Simulation summary

caesium hexafluoroiridate(IV) (space group P-3m1, trigonal) | LDA (remark: other calculations of this phase find no net moment) | net moment: 1.00 μB/formula unit
Zr-Ni-Ir compound ZrNi4Ir (space group F-43m, cubic) | PBE | net moment: 1.19 μB/formula unit
ilmenite O3SnTi | r2SCAN | net moment: 0.00 μB/formula unit
HfZr2Ir3 (space group Immm) | r2SCAN | net moment: 0.00 μB/formula unit
layered perovskite F4MgRb2 | r2SCAN+rVV10 | net moment: 0.00 μB/formula unit
CoAgAl2 (space group P4/mmm) | PBEsol (remark: other calculations of this phase find no net moment) | net moment: 0.51 μB/formula unit
Na3LuTiO5 (sodium lutetium titanium oxide) (space group C2/m, monoclinic) | HSE06 | net moment: 0.00 μB/formula unit
Se2Br (space group Pnma) | r2SCAN+rVV10 | net moment: 0.00 μB/formula unit
Br2ClLi3 (space group P-3m1, trigonal) | r2SCAN | net moment: 0.00 μB/formula unit
Fe-Pd compound Fe3Pd13 (space group Amm2, orthorhombic) | r2SCAN | net moment: 14.42 μB/formula unit
Cu3O4 (copper oxide) (space group P-1, triclinic) | r2SCAN (remark: the magnetic order is undecided) | net moment: 0.98 μB/formula unit
TlAgSe (space group P4/nmm) | r2SCAN | net moment: 0.00 μB/formula unit
cubic europous fluoride | vdW-DF3-opt2 | net moment: 7.00 μB/formula unit
Y4Co19Ir (space group Imm2) | r2SCAN | net moment: 31.34 μB/formula unit
alpha-plumbous fluoride | r2SCAN+rVV10 | net moment: 0.00 μB/formula unit
Mn-Fe-Ir compound MnFeIr (space group Imm2, orthorhombic) | r2SCAN | net moment: 0.34 μB/formula unit